Q: What does r²SCAN give for trigonal HfZr3Al8 (space group P3m1, no. 156)?
A: The interband imaginary permittivity ε″ at 3 eV is 20 and the interband imaginary permittivity ε″ at 5 eV is 11.

Task: estimate the PET-OMat-S (machine-learned potential) result for Au5AgSb (space group P4/mmm).
Answer: softest optical mode frequency at q = 0 (negative if unstable) 39.21 cm⁻¹

Task: estimate the r²SCAN result for Hf2ZrIr2CuAl3 (space group Amm2).
Answer: shear modulus G 77.4 GPa, Young's modulus E 201 GPa, Poisson's ratio 0.30, ρ_calc 10.7 g/cc, bulk modulus (K) 167 GPa and universal elastic anisotropy index 1.2

Q: What does r²SCAN give for FeRu6Al5 (space group Immm)?
A: The elastic constant C11 is 403 GPa, the elastic constant C12 is 156 GPa, the elastic constant C13 is 115 GPa, the elastic constant C22 is 363 GPa, the elastic constant C23 is 157 GPa and the elastic constant C33 is 405 GPa.